Calculated properties

At the r2SCAN level, the point defect Sb_S (next to 1 Be and 3 Zn) in Zn₂CdBeS₄ (R3m, no. 160) (substitution level 1/16) shows a unit cell dimension a of 3.810 angstrom, a lattice parameter c of 38.42 angstrom, a mean distance between the dopant and its 4 nearest neighbours of 2.481 angstrom and a relative variation of the volume per atom of 2.659 %.
At the r2SCAN+U+rVV10 shifted to the HSE06 gap level, MnZnBr₄ (R3̄m, no. 166) shows a static index of refraction (electronic only) of 1.99, an electronic dielectric constant of 3.97, an optical constant n at 589 nm of 2.04, a long-wavelength birefringence of 0.047, a Δn(589 nm) of 0.052 and a ν_d of 29.
According to r2SCAN, NASICON-type sodium zirconium arsenate (absolute temperature 300 K) has a phononic part of the thermal conductivity of 1.6 W m⁻¹ K⁻¹, a lattice thermal conductivity without isotope scattering of 1.6 W m⁻¹ K⁻¹, a phonon thermal conductivity for a grain size of 100 nm of 1.4 W m⁻¹ K⁻¹, a lattice component of thermal diffusivity of 0.81 mm²/s and a volumetric specific heat at constant volume of 1.95 MJ/(m³ K).
At the r2SCAN level, Sn₂IrNi (P3̄m1, no. 164) shows a heat of formation of -0.25 eV atom⁻¹.
According to r2SCAN+rVV10, MgLiPSe₄ (I4̄, no. 82) has an E_above_hull of 77 meV/atom, a cohesive energy of 3.31 eV atom⁻¹ and a volumetric mass density of 3.46 g cm⁻³.
At the r2SCAN+U shifted to the HSE06 gap level, ZrCrO₄ (P2/c, no. 13) shows a static index of refraction (electronic only) of 2.38, an electronic dielectric constant of 5.68, an optical constant n at 589 nm of 2.55, a long-wavelength birefringence of 0.159, a Δn(589 nm) of 0.311 and a photon energy hν at the 1 per micron onset of direct absorption of 2.32 eV.
According to r2SCAN, Ir₄KSi₃ (P4/mmm, no. 123) has a heat of formation of -0.52 eV atom⁻¹.
According to HSE06, CrInBi₂O₆ (P2₁/c, no. 14) has a magnitude of the largest Cr magnetic moment within atomic spheres of 2.48 μB.
According to r2SCAN, La2Ni5C3 (P4/mbm) has an abs. cross section per particle volume (small sphere in water, 400–700 nm) of 18 μm²/μm³ and an abs. cross section per particle volume (small sphere in water, 700–1350 nm) of 6.3 μm²/μm³.
According to r2SCAN, AgNa₄I₅ (R3̄m, no. 166) has an orientationally averaged effective hole mass (harmonic average) of 1.125 mₑ.
According to r2SCAN, RuNi₃Ca₂Ge₄ (P4̄m2, no. 115) has a mean atomic volume of 16.4 Å³/atom.
At the r2SCAN+rVV10 level, Ba₅As₂O₂ (Fmmm, no. 69) shows a ratio of bulk to shear moduli (K/G) of 3.75, a speed of sound (longitudinal) of 3.34 km s⁻¹, a v_t of 1.48 km s⁻¹, an average sound velocity of 1.67 km s⁻¹, a Θ_D of 157 K and a minimum lattice thermal conductivity κ_min of 0.35 W m⁻¹ K⁻¹.
According to r2SCAN, Ba3Sn11 (Immm) has a calculated energy band gap of 0.00 eV.
At the rVV10 level, Cu₂Hf (I4/mmm, no. 139) (cell parameters taken from HfAu₂) shows a calculated energy band gap of 0.00 eV.
According to r2SCAN with HSE06 band edges, Rh vacancy in NaRhZrO4 (Imma) (in the growth that favours it most) (remark: further charges may be stable) has an E_form (E_F at midgap) of 0.26 eV.
According to r2SCAN, Cr2MnB2 (P4/mbm) has a bulk modulus B_0 of 238 GPa.